Calculated properties

Crystal; Space group; Method; Result
HgKLiS2; I-4m2, No. 119; r2SCAN; "in-plane electron effective mass m*ab 0.26 m_0; electron effective mass along c 0.23 m_0"
CeKSSe; R3m, No. 160; r2SCAN+rVV10; in-plane electron effective mass m*ab 12 m_0
AgO6Se2Sr; C2/c, No. 15; r2SCAN; electron effective mass along [010] 3.9 m_0
AgAsO5Ti; C2/c, No. 15; r2SCAN; "electron m* at 6° relative to the c axis 0.74 m_0; electron effective mass along [010] 2.2 m_0; effective mass of conduction electrons along a direction inclined 6° to the reciprocal lattice vector a* 3.6 m_0"
Ba3S2Te; P-3m1, No. 164; r2SCAN+rVV10; "in-plane electron effective mass m*ab 0.42 m_0; electron effective mass along c 0.45 m_0"
Ca3Co2O7; Cc, No. 9; r2SCAN+U; "electron effective mass along [010] 2.7 m_0; electron effective mass along c 4.1 m_0"
CaF6Mn; C2/m, No. 12; r2SCAN+U; "electron effective mass along [010] 4.5 m_0; electron effective mass along c 5.0 m_0; electron effective mass perpendicular to the bc plane 10 m_0"
BaSb2Te4; Fdd2, No. 43; r2SCAN+rVV10; "electron mass parallel to the a-axis 0.44 m_0; electron effective mass along [010] 0.99 m_0; electron effective mass along c 1.3 m_0"